DFT results

[r²SCAN+rVV10] Nb4AgS8 (R3m): cell volume V (hexagonal axes, Z = 3) = 743.7 Å³
[r²SCAN+U] cerium bromide (CeBr3) (P6_3/m): cell volume V = 250.7 Å³, number of atoms in the cell = 8, volume per atom = 31.34 Å³
[r2SCAN meta-GGA] Mo8IrSc7O32 (C2/m): cell volume V = 1098 Å³, number of formula units Z = 2
[r2SCAN meta-GGA] ordered Hg0.5Cd0.5O (I-42d): cell volume V (16 atoms) = 272.2 Å³
[GGA-PBEsol] PtCa (P2_13): cell volume V (8 atoms) = 167.1 Å³, volume per atom = 20.89 Å³
[PBE+U] NiGdP (P6_3/mmc): cell volume V = 104.6 Å³, number of formula units Z = 2
[PBE+D3(BJ)] AgSe (F-43m): cell volume V = 205.1 Å³, number of formula units Z = 4, volume per atom = 25.63 Å³
[r²SCAN+rVV10] PbS2O6 (R-3): cell volume V (hexagonal axes, 27 atoms) = 428.2 Å³
[HSE06 hybrid DFT] ZnThTeO6 (Pna21): cell volume V (Z = 4) = 451.8 Å³, volume per atom = 12.55 Å³
[PET-MAD-S 1.6 (machine-learned potential)] Ti2SiGe3 (P2/c): cell volume V = 184.2 Å³, number of atoms in the cell = 12
[HSE06+D3] B1 strontium sulfide: cell volume V (Z = 4) = 209.7 Å³
[r2SCAN meta-GGA] scandium niobate (ScNbO4) (Cmc2_1): cell volume V = 304.2 Å³, number of atoms in the cell = 24, volume per atom = 12.68 Å³
[PBEsol+D3(BJ)] ordered CdS0.75Te0.25 (Cm): cell volume V = 417.6 Å³, number of atoms in the cell = 16, volume per atom = 26.10 Å³
[r2SCAN meta-GGA] CuNi3Se4 (P-4m2): cell volume V (Z = 1) = 152.6 Å³, volume per atom = 19.07 Å³
[r2SCAN meta-GGA] SnZr2Zn (I4/mmm): cell volume V (Z = 2) = 161.7 Å³
[GGA-PBEsol] CaCu5-type Ni5Y: cell volume V (Z = 1) = 78.22 Å³